- Ra2AcAg5S6 (C2/m, No. 12): r2SCAN+rVV10 theoretical lowest direct bandgap 1.75 eV, theoretical band gap in the presence of spin-orbit coupling 1.74 eV